Calculated properties

Q: What does r²SCAN+D4 give for CaRb2Cl2I2 [I4/mmm] (pressurized to 6 GPa)?
A: The frequency of the lowest Γ-point optical mode (negative values denote imaginary frequencies) is 42.85 cm-1, the direction-averaged optical dielectric constant is 3.206, the zero-frequency electronic refractive index (directional average) is 1.791 and the ne − no is 0.052.

Q: What does GGA-PBEsol give for GaSnCu2P4 [I-4]?
A: The frequency of the lowest Γ-point optical mode (negative values denote imaginary frequencies) is 85.50 cm-1, the basal-plane ρe-ph at 300 K is 34.12 μΩ cm, the phonon contribution to the c-axis resistivity at 300 K is 26.69 μΩ cm, the λe-ph is 0.580 and the electronic mean free path at T = 300 K is 6.813 nm.

Q: What does SevenNet-0 (machine-learned potential) give for W2ZrB2 [I4/mmm]?
A: The frequency of the lowest Γ-point optical mode (negative values denote imaginary frequencies) is 69.93 cm-1.

Task: estimate the HSE06 hybrid DFT result for CuGa3Sb2Se2 [P-4m2] (on the lattice of CuGa3As2Se2).
Answer: frequency of the lowest Γ-point optical mode (negative values denote imaginary frequencies) 33.35 cm-1